{"compound": "2H-LiTaS2", "method": "DFT (r2SCAN)", "atomisation energy per atom including spin-orbit effects [eV atom⁻¹]": 5.18}
{"compound": "K2Pt(PO4)2", "space_group": "#147", "method": "DFT (r2SCAN)", "atomisation energy per atom including spin-orbit effects [eV atom⁻¹]": 4.81}